Calculated properties

## LaNi₂In (Pmma)
r2SCAN meta-GGA results
intrinsic resistivity at 300 K: 33 μΩ-cm